[r²SCAN] ScHf3Zn4 (No. 47): real part of the dielectric function at 633 nm = 4.2, Im(ε) at 633 nm = 25
[r²SCAN] YPtGa2Al4 (No. 123): ρλ figure of merit along the worst transport axis = 23.3 ×10⁻¹⁶ Ω m²
[r²SCAN] AgH3C5O3S (P-1): average frequency weighted by the Ag partial VDOS = 77 1/cm, average frequency weighted by the H partial VDOS = 1677 1/cm, average frequency weighted by the C partial VDOS = 856 1/cm, average frequency weighted by the O partial VDOS = 488 1/cm, average frequency weighted by the S partial VDOS = 643 1/cm
[r²SCAN+rVV10 with HSE06 band edges] Ca3AsCl3 (No. 221), V_Ca (remark: further charges may be stable): zero-phonon line for electron capture in charge state -1 = 1.22 eV, reorganisation energy λ for electron capture by a centre of charge -1 = 0.46 eV, avg. phonon energy (e⁻ capture at q = -1) = 32 meV, S (Huang–Rhys, lower bound) for e⁻ capture at q = -1 = 14.1, classical activation energy for non-radiative electron capture by a centre of charge -1 = 0.32 eV, free-to-bound emission peak (radiative electron capture, initial q = -1) = 0.77 eV
[r²SCAN] GaAl3O6 (No. 146): theoretical density = 4.67 g/cm^3, energy above the convex hull of competing phases = 10 meV per atom, atomization energy per atom = 6.05 eV atom⁻¹
[r²SCAN] Au3Sn3Sb (No. 11): ρλ figure of merit along the worst transport axis = 31.8 ×10⁻¹⁶ Ω m²
[r²SCAN+rVV10] Ca5Ir3O12 (No. 189): density of electronic states g(E) within roughly 0.4 eV on either side of the Fermi level = 0.515 states/eV per atom
[r²SCAN+U+rVV10] MnF5 (No. 57): mean Mn spin magnetic moment including the spin polarization it induces = 2 μ_B
[r²SCAN+U] Sr5Cr3O12F (No. 4): E_hull = 0.0 meV per atom, theoretical density = 4.19 g/cm^3
[r²SCAN shifted to the HSE06 gap] SrCu2Se2 (Pnma): calculated absorption onset energy minus bandgap = 0.09 eV, photon energy hν at the 10 per micron onset of direct absorption = 2.47 eV, absorption coefficient at 589 nm from direct transitions = 5.5 per μm, ideal solar cell efficiency η (thickness L = 0.5 μm, direct absorption) = 28.1 %
[HSE] Au3GaSn (010) surface (No. 11), 4.2 Å thick film: calculated E_gap = 0.0 eV
[HSE06, with r²SCAN's spin-orbit correction] NaBa3Sc2InAs2O5 (I-4m2), light: sun, lifetime: 1, gap: HSE06, bands: semilocal: calculated cell absorber Eg = 1.60 eV
[r²SCAN with spin–orbit coupling] Ba3SrSi2 (No. 26) (remark: The undoped crystal's own electrons and holes change the coefficient by 10 μV/K or more up to 10¹⁹ per cm³ at 600 K and up to 10²⁰ at 900 K, and the second set's often at heavier doping and lower temperature too. Those values, of which some even have their sign reversed, hang on the gap, and on giving electrons and holes the same relaxation time. r2SCAN usually makes a gap too narrow. HSE06 gives these bands a gap of 0.60 eV): c-axis Seebeck coefficient αc (undoped, T = 300 K) = -410 μV/K, c-axis Seebeck coefficient αc (undoped, T = 600 K) = -185 μV/K, c-axis Seebeck coefficient αc (undoped, T = 900 K) = -167 μV/K
[HSE] Rb2Au2TeSe (No. 38): calculated E_gap = 2.5 eV
[PBEsol+DMFT] HfMn4Ga (No. 216), V_Hf⁰, 24-atom host supercell: maximum PM-phase persistent d-shell moment = 1.220 μ_B, maximum short-time (τ = 0) d-shell moment = 2.364 μ_B
[r²SCAN] La3Ge3Si (No. 44): intraband plasma frequency = 2.77 eV, rms band velocity at the Fermi level = 3.92 ×10⁵ m/s, figure of merit ρ0λ = 28.0 ×10⁻¹⁶ Ω m², minimum unscreened plasma frequency = 2.10 eV, Drude plasma energy (maximum over directions) = 3.66 eV, best-axis ρλ = 15.7 ×10⁻¹⁶ Ω m²
[r²SCAN with spin–orbit coupling] α-SrTa2O6, valence-band holes (remark: The holes are so heavy that they may hop rather than move in bands, which the calculation assumes): highest power factor normalised by the relaxation time at room temperature = 12 ×10¹⁰ W/(m K² s), highest power factor normalised by the relaxation time at 600 K = 13 ×10¹⁰ W/(m K² s), highest power factor normalised by the relaxation time at 900 K = 14 ×10¹⁰ W/(m K² s)
[r²SCAN+rVV10] C12H13ClO4 (No. 2): C 2p orbital occupancy per atom = 2.7, centroid of the occupied C 2p PDOS (E_VBM = 0) = -5.32 eV, H 1s orbital occupancy per atom = 0.7, centroid of the occupied H 1s PDOS (E_VBM = 0) = -5.52 eV, O 2p orbital occupancy per atom = 4.2, centroid of the occupied O 2p PDOS (E_VBM = 0) = -4.25 eV
[r²SCAN+rVV10] RbAg2AuS2 (No. 12): bulk elastic modulus = 19 GPa
[r²SCAN+U] Mn2V3O8 (No. 212): V/N = 12 Å^3/atom
[GGA-PBEsol] AlGaS2Se (No. 8): minimum optical phonon frequency ω_min at the Γ point (imaginary modes negative) = 45.34 1/cm
[r²SCAN+rVV10] FrHgCmSe3 (No. 63): splitting between the top valence band and the next same-spin band = 0.01 eV
[r²SCAN] ScTi2 (Cmcm): average partial charge on scandium by Bader partitioning = 1.01 e, average partial charge on titanium by Bader partitioning = -0.50 e
[r²SCAN] LaScMgGa (No. 216): La 5d orbital occupancy per atom = 2.9, band center ε_5d − EF of occupied La states = -1.74 eV, La 4f orbital occupancy per atom = 0.2, band center ε_4f − EF of occupied La states = -0.88 eV, Sc 3d orbital occupancy per atom = 1.7, band center ε_3d − EF of occupied Sc states = -1.09 eV
[r²SCAN] Ta2BAs (P63/mmc): DOS(EF) (with SOC) = 0.20 per eV per atom
[r²SCAN+rVV10] Ba3P2O (No. 55): elastic constant C11 = 60.1 GPa, elastic constant C12 = 25.9 GPa, elastic constant C13 = 32.7 GPa, elastic constant C22 = 58.3 GPa, elastic constant C23 = 43.2 GPa, elastic constant C33 = 105 GPa
[r²SCAN] Na4PtSc3O8 (No. 12): unsigned on-site spin magnetic moment (Pt, w/ SOC) = 0.46 μ_B
[HSE] CaLa2PtO (No. 123): calculated E_gap = 0.0 eV
[RPA@r²SCAN] V3InN (No. 221): heat of formation = -0.5 eV atom⁻¹
[r²SCAN] BaU2B2O10 (No. 12): E_hull = 0.0 meV per atom, atomization energy per atom = 6.70 eV atom⁻¹, theoretical density = 5.37 g/cm^3, E_form (SOC) = -3.140 eV atom⁻¹
[r²SCAN] RuCo2NiAl2 (P3m1) (remark: doubtful): arithmetic mean of the Voigt and Reuss shear moduli = 100.5 GPa, Hill-averaged Young's modulus = 257.6 GPa, C11 = 365.1 GPa, C12 = 127.7 GPa, C13 = 93.60 GPa, C33 = 407.5 GPa
[r²SCAN] Ti7TaN8 (No. 225): transition temperature Tc calculated with μ* set to 0.10 = 20 K, transition temperature Tc calculated with μ* set to 0.16 = 14 K